## Pnma Ru4Si3(001) on F-43m ZnS(100)
r2SCAN+rVV10 results
remark: this method failed a lab check: work of separation
work of separation: 1.82 J/m²

## Ba₂SnBiP (space group P2₁/m, monoclinic)
r2SCAN+rVV10 results
energy of formation: -0.95 eV per atom

## KV₂Te₃ (space group P2₁/m, monoclinic)
r2SCAN+rVV10 results
remark: the magnetic order is undecided
net moment: 0.83 μB per atom

## ordered Hf₀.₅Ti₀.₅VGe (space group I4mm, tetragonal)
DFT (r2SCAN) results
shear modulus: 77.0 GPa
Young's modulus: 196 GPa
Poisson ratio: 0.27
density: 8.24 g/cm³
hydrostatic bulk modulus: 141 GPa
universal anisotropy index: 2.7

## non-crystalline Ti₀.₃Ga₀.₂₉Ge₀.₂₁Si₀.₂O₁.₈₆
r2SCAN+rVV10 results
remark: a learned potential made the glass
density: 3.74 g/cm³

## Y₂Pt₃AuAl₄ (space group P-4m2, tetragonal)
DFT (r2SCAN) results
resistivity times mean free path along worst axis: 25.4 ×10⁻¹⁶ Ω m²

## MnPd4 (space group P-1)
DFT (PBEsol) results
net moment: 0.00 μB per atom

## La₉Co₂In₃ (space group P-3m1, trigonal)
DFT (r2SCAN) results
states at the Fermi level: 0.84 per eV per atom

## Ca₂HgF₆ (space group Immm, orthorhombic)
DFT (r2SCAN) results
energy above hull: 1 meV/atom
cohesive energy: 4.47 eV/atom
density: 5.31 g/cm³
formation energy with spin-orbit coupling: -3.359 eV/atom

## Sc₃Ni₂Cu (space group P-3m1, trigonal), -0.8% biaxial strain in the (0001) plane
hybrid DFT (HSE06) results
density of states within about 0.4 eV of the Fermi level: 0.531 states/eV per atom
energy relative to the unstrained cell: 1.215 meV/atom
mean in-plane stress, positive in tension: -1.435 GPa

## CaBi₂SiO₆ (space group P2₁/c, monoclinic)
DFT (r2SCAN) results
energy of formation: -2.25 eV per atom

## B3 AlSb(110) with a rutile-type RuO₂(100) overlayer
r2SCAN+rVV10 results
shortest distance across: 1.75 Å
interface dipole: 1.31 eV

## Si2CO6 (space group C2), +0.5% biaxial strain in the (001) plane
DFT (LDA) results
calculated band gap: 6.09 eV

## Y₂AuGe₂ (space group P4/mbm, tetragonal)
DFT (r2SCAN) results
states at the Fermi level: 0.44 per eV per atom

## ScMgAg₂ (space group Fm-3m, cubic)
DFT (r2SCAN) results
permittivity at 633 nm (ε1): -4.0
permittivity at 633 nm (ε2): 9.6

## sodium zinc phosphate (NaZnPO₄) (space group P2₁/c, monoclinic), at 300 K
DFT (r2SCAN) results
frequency below which heat is carried (50%): 42 cm-1